Computed values

With r2SCAN, we obtain for Cd$_{7}$MgS$_{7}$Se (R3m) a computed energy band gap of 1.6 eV.
With r2SCAN + spin-orbit coupling, we obtain for n-type carriers in Dion–Jacobson layered perovskite CsLaNb$_{2}$O$_{7}$ a peak thermoelectric power factor per relaxation time at room temperature of 9.0 ×10¹⁰ W/(m K² s), a peak thermoelectric power factor per relaxation time at 600 K of 19 ×10¹⁰ W/(m K² s) and a peak thermoelectric power factor per relaxation time at 900 K of 28 ×10¹⁰ W/(m K² s).
Calculations on Ru$_{3}$Os on an amorphous HfO$_{2}$ substrate with r2SCAN with HSE06 band edges (remark: a learned potential made the glass; doubtful) yield a p-type Schottky barrier of 3.43 eV.
With r2SCAN, we obtain for L12 TiRh$_{3}$ a computed energy band gap of 0.0 eV. Experimentally, TiRh3 (Pm-3m) has a band gap of 0 eV (a metal, no gap).
With r2SCAN+U, we obtain for Sr$_{4}$NiSb$_{3}$O$_{12}$ (Im$\bar{3}$m) an asymmetry parameter η of the Sb EFG tensor of 0.00, a magnitude of the Sb quadrupole coupling constant of 232 MHz and a highest Sb NQR frequency of 69.7 MHz.
Calculations on K$_{2}$CuP (Cmcm) with r2SCAN+rVV10 yield a density of 2.82 g cm⁻³, an E$_{hull}$ (compound itself excluded from the hull) of -30 meV atom⁻¹ and an energy of cohesion of 2.81 eV per atom.
Calculations on LaAgAs$_{2}$ (Fmm2) with r2SCAN yield an unscreened plasma frequency of 3.06 eV, a v$_{F}$,rms of 6.92 ×10⁵ m/s, a ρ$_{0λ}$ product of 39.9 ×10⁻¹⁶ Ω m², a smallest intraband plasma frequency of 0.69 eV, a largest principal plasma frequency of 4.85 eV and a ρ × λ (best axis) of 17.2 ×10⁻¹⁶ Ω m².
With PET-MAD-S 1.6 (machine-learned potential), we obtain for the (11$\bar{2}$0) face of LaYBiTe (R3m) (d$_{slab}$ = 4.5 Å) a surface energy per unit area of 0.8 J m⁻².
With r2SCAN, we obtain for Fe$_{2}$NiAl$_{4}$ (I4/mmm) a real dielectric function ε$_{1}$(633 nm) of -7.0 and an imaginary permittivity ε″ at 633 nm of 21.
With r2SCAN, we obtain for La$_{4}$Au$_{3}$Al (Pmm2) a main component V$_{zz}$ of the EFG tensor at Al of -1.14 ×10²¹ V/m², an asymmetry parameter η of the Al EFG tensor of 0.61, a magnitude of the Al quadrupole coupling constant of 4.06 MHz and a highest Al NQR frequency of 1.14 MHz.
With BLYP, we obtain for Sr$_{6}$Bi$_{3}$I$_{2}$Br (C2/m) an E$_{form}$ of -1.4 eV per atom.
With r2SCAN, we obtain for Ca$_{3}$In$_{12}$Ga (P4/mmm) a real dielectric function ε$_{1}$(633 nm) of -33 and an imaginary permittivity ε″ at 633 nm of 16.
Calculations on orthorhombic SiP2 (Pnma) with r2SCAN+rVV10 and r2SCAN yield a frequency ω of the strongest infrared-active mode of 492 1/cm, an integrated intensity of the strongest infrared absorption band of 182 km/mol, an IR intensity summed over all modes of 508 km/mol and a frequency of the highest polar LO mode of 544 1/cm.
With r2SCAN, we obtain for Zr$_{9}$TiIn$_{2}$ (Pmmm) a K$_{0}$ of 92 GPa.
With r2SCAN, we obtain for Y$_{2}$Ru$_{2}$Zn$_{2}$C (C2/m) a main component V$_{zz}$ of the EFG tensor at Y of -1.02 ×10²¹ V/m², an asymmetry parameter η of the Y EFG tensor of 0.76, a main component V$_{zz}$ of the EFG tensor at Ru of -2.66 ×10²¹ V/m², an asymmetry parameter η of the Ru EFG tensor of 0.82, a magnitude of the Ru quadrupole coupling constant of 29.5 MHz and a highest Ru NQR frequency of 8.05 MHz.
Calculations on ZnPu$_{2}$F$_{8}$ (C2/m) with r2SCAN shifted to the HSE06 gap yield a long-wavelength index of refraction of 1.57, an electronic contribution to the dielectric constant of 2.46, a n(589 nm) of 1.58, a long-wavelength birefringence of 0.032, a birefringence (λ = 589 nm) of 0.032 and a reciprocal dispersive power of 68.